DFT results

compound; symmetry; method; cell volume (hexagonal axes) [Å³]; number of atoms in the cell; volume per atom [Å³]
PbSrNa2I6; R3; DFT-LDA; 1148; 30; 38.27